Calculated properties

Crystal; Symmetry; Method; Result
Ba₄Tl₃InAs₄; Cm; PET-OMat-S (machine-learned potential); "unit cell volume (Z = 2) 840.5 Å³; volume per atom 35.02 Å³"
ZrTaAl₂; P4/mmm; LDA; unit cell volume (4 atoms) 68.47 Å³